γ-zirconium monohydride / DFT-r2SCAN / max. phonon frequency: 1330 cm^-1 / phonon band centre: 690 cm^-1 / Debye temp. (from avg. phonon frequency): 1323 K / largest phonon DOS gap: 884 cm^-1 / phonon zero-point energy EZP: 128.3 meV atom⁻¹ / cV(298 K): 0.284 kJ/(kg K)
actinium oxychloride (space group P4/nmm) / DFT-r2SCAN / max. phonon frequency: 513 cm^-1 / highest Γ-point LO phonon wavenumber: 512 cm^-1 / phonon band centre: 206 cm^-1 / Debye temp. (from avg. phonon frequency): 395 K / largest phonon DOS gap: 70 cm^-1 / phonon zero-point energy EZP: 38.3 meV atom⁻¹
IrAgF₇ (space group Pnma) / DFT-r2SCAN (remark: has imaginary modes; may be too low, without LO-TO splitting) / max. phonon frequency: 711 cm^-1
GeIrTe (space group P2₁/c) / DFT-r2SCAN / max. phonon frequency: 293 cm^-1 / phonon band centre: 167 cm^-1 / Debye temp. (from avg. phonon frequency): 321 K / largest phonon DOS gap: 25 cm^-1 / phonon zero-point energy EZP: 31.1 meV atom⁻¹ / cV(298 K): 0.180 kJ/(kg K)